DFT results

When the F-43m BP (110)/P42/mnm SnO2 (110) interface is calculated with r²SCAN+rVV10, the interface separation energy is 1.72 J/m2, the shortest nearest-neighbor distance across the interface is 1.39 Å and the interfacial dipole is -0.647 eV.